Calculated properties

Q: What does AMSET without the carriers' screening of phonons (r2SCAN's bands fitted to HSE06's, with spin-orbit coupling) give for half-Heusler NiScSb?
A: The electron mobility at 600 K (AMSET) is 78 cm2/V·s, the maximum n-type power factor at 600 K (AMSET) is 101.8 μW/(cm K²), the Seebeck coefficient calculated with AMSET at 600 K and an electron concentration of 10¹⁹ cm⁻³ is -357 uV/K, the peak n-type ZT at 600 K with an assumed lattice thermal conductivity is 1.99, the AMSET electron mobility along the second-best axis at 600 K is 78 cm2/V·s and the polar optical phonon scattering rate of electrons in the pure crystal at 600 K is 37.2 per ps.

Q: What does AMSET without the carriers' screening of phonons (r2SCAN's bands fitted to HSE06's, with spin-orbit coupling) give for wurtz-stannite CdAg2SiS4?
A: The electron mobility at 600 K (AMSET) is 54 cm2/V·s, the maximum n-type power factor at 600 K (AMSET) is 3.5 μW/(cm K²), the Seebeck coefficient calculated with AMSET at 600 K and an electron concentration of 10¹⁹ cm⁻³ is -209 uV/K, the peak n-type ZT at 600 K with an assumed lattice thermal conductivity is 0.18, the AMSET electron mobility along the second-best axis at 600 K is 56 cm2/V·s and the polar optical phonon scattering rate of electrons in the pure crystal at 600 K is 120.0 per ps.

Task: estimate the AMSET without the carriers' screening of phonons (r2SCAN's bands fitted to HSE06's, with spin-orbit coupling) result for Mg2GeSiN4 (Pmn21).
Answer: electron mobility at 600 K (AMSET) 70 cm2/V·s, maximum n-type power factor at 600 K (AMSET) 3.0 μW/(cm K²), Seebeck coefficient calculated with AMSET at 600 K and an electron concentration of 10¹⁹ cm⁻³ -206 uV/K, peak n-type ZT at 600 K with an assumed lattice thermal conductivity 0.16, AMSET electron mobility along the second-best axis at 600 K 61 cm2/V·s and polar optical phonon scattering rate of electrons in the pure crystal at 600 K 65.4 per ps